First-principles data

[r2SCAN+SOC] SnReO4Cl [Pmn2_1]: valence-band spin-splitting energy = 4 meV, CB spin splitting = 46 meV, spin-splitting parameter α of the conduction band = 0.15 eV Å
[HISS] MoNiAg2Al6 [Amm2]: density of states N(E) averaged over approximately E_F ± 0.2 eV = 0.159 states/eV per atom
[r²SCAN] EuTiCr3As5 [P6_3mc]: volume per atom = 18.7 Å³ per atom
[r2SCAN+rVV10] C36H30Ge2O2 [P-1]: electron DOS effective mass = 5.3 m0, effective density of states in the conduction band at room temperature = 3.1e+20 per cm³, energy difference between the first and second conduction bands = 0.03 eV, hole DOS effective mass = 21 m0, N_v at room temperature = 2.3e+21 per cm³, splitting of the top two valence bands = 0.65 eV
[r²SCAN] Ca3Pt2Al2 [Pbcm]: average Ca Bader charge = 1.36 e, average Pt Bader charge = -2.75 e, average Al Bader charge = 0.72 e
[r²SCAN] WSi2(110)/Si(001) contact with N dopant atoms on interfacial Si sites, 1.12·10¹⁴ at./cm² (remark: another sort of site lies lower; an idealized interface; this method failed its lab check): ΔE vs. main interface site (Si site, atomic layer 1 of Si) = 0.00 eV, ΔE vs. main interface site (Si site, WSi2 atomic layer 1) = 0.19 eV, ΔE (main interface site → interstitial site in bulk WSi2) = 2.97 eV, energy difference ΔE (Si site in the bulk-like region of WSi2 minus main interfacial site) = 3.29 eV, energy difference ΔE (W site in the bulk-like region of WSi2 minus main interfacial site) = 2.98 eV
[HSE] HfAs2O7 [P21/c], N on O's site, site 4e at 0.46 0.07 0.36 (remark: further charges may be stable): (+3/+2) charge transition level above the VBM = 1.42 eV, (+3/+2) charge transition level below the CBM = 4.83 eV, (+2/+1) charge transition level above the VBM = 1.95 eV, (+2/+1) charge transition level below the CBM = 4.30 eV, (+1/0) charge transition level above the VBM = 2.14 eV, (+1/0) charge transition level below the CBM = 4.10 eV
[GGA-PBEsol] Pr2O3 [P-3m1], -3.6% biaxial strain in the (11-20) plane: magnetization M = 0.80 Bohr magnetons per atom
[r2SCAN with HSE06 band edges] Zn3BeSe4 [P-43m], beryllium vacancy, under the most favorable growth conditions for the defect: formation energy at the VBM for charge state +2 = 1.78 eV, formation energy at the VBM for charge state -1 = 2.39 eV, formation energy at the VBM for charge state -2 = 3.42 eV
[r2SCAN+SOC] LaCuO3 [R-3c], Ni substituting for Cu, 1 in 8: density of states N(E) averaged over approximately E_F ± 0.4 eV = 0.231 states/eV per atom
[r2SCAN+rVV10] gallium bismuthide (GaBi) [C2/m]: C46 = 1.2 GPa
[r²SCAN] YScCu2 [P4/mmm]: average Y Bader charge = 1.50 e, average Sc Bader charge = 1.48 e, average Cu Bader charge = -1.49 e